Calculations on TaAu2 (I4/mmm) with the RPA on the bulk modulus (on r2SCAN's orbitals) yield a B_0 (RPA) of 197 GPa.